DFT results

We ran r²SCAN+rVV10 on Ba2SnS4 in Ama2 and found that its E_above_hull is 13 meV/atom, its cohesive energy per atom is 4.58 eV per atom, its crystal density is 4.13 g cm⁻³ and its SOC-corrected formation energy is -1.692 eV per atom. In experiments on Ba2SnS4 (α, monoclinic, P21/c), the density is 4.24 g/cm³ (X-ray diffraction).
When Cs3GdP2S8 in P2_1 is calculated with r²SCAN+rVV10, the E_above_hull is 0.0 meV/atom, the cohesive energy per atom is 4.03 eV per atom and the crystal density is 3.68 g cm⁻³.
When Na2BiPuO6 in R3 is calculated with r²SCAN+U, the E_above_hull is 81 meV/atom and the crystal density is 6.92 g cm⁻³.
When Y8Cu7MgO20 in P1 is calculated with r²SCAN+U, the E_above_hull is 30 meV/atom and the crystal density is 5.28 g cm⁻³.
When HoB6O9(OH)3 in R3c is calculated with r2SCAN (remark: 4f levels left out), the E_above_hull is 0.0 meV/atom and the crystal density is 3.39 g cm⁻³.
When Rb3NpPu3Te8 in R-3m is calculated with r²SCAN+rVV10, the E_above_hull is 37 meV/atom, the cohesive energy per atom is 3.94 eV per atom and the crystal density is 6.13 g cm⁻³.
We ran r²SCAN+rVV10 on CuSb6O8(SO4)2 in P-1 and found that its E_above_hull is 10 meV/atom, its cohesive energy per atom is 4.34 eV per atom, its crystal density is 5.10 g cm⁻³ and its SOC-corrected formation energy is -1.430 eV per atom.
We ran r²SCAN+rVV10 on LaZnInSe3 in Cmcm and found that its E_above_hull is 115 meV/atom, its cohesive energy per atom is 4.03 eV per atom and its crystal density is 5.43 g cm⁻³.
When Zr2N2S in P-3m1 is calculated with r2SCAN, the E_above_hull is 11 meV/atom, the cohesive energy per atom is 6.75 eV per atom and the crystal density is 5.52 g cm⁻³.
When Cs2NaSbBr6 in Fm-3m is calculated with r²SCAN+rVV10, the E_above_hull is 15 meV/atom, the cohesive energy per atom is 2.93 eV per atom, the crystal density is 4.16 g cm⁻³ and the SOC-corrected formation energy is -1.489 eV per atom.
When Cu2CdO3 in Pmmn is calculated with r²SCAN+U, the E_above_hull is 37 meV/atom and the crystal density is 6.80 g cm⁻³.
When T′-Sm2CuO4 in I4/mmm is calculated with r2SCAN (remark: 4f levels left out), the E_above_hull is 0.0 meV/atom, the crystal density is 7.77 g cm⁻³ and the total magnetization excluding 4f moments is 0.00 μB per formula unit.